compound & symmetry & functional & conventional cell volume [Å³] & number of formula units Z \\
\hline
In$_4$SeS$_3$ & P1 & PBE+D3(BJ) & 191.1 & 1 \\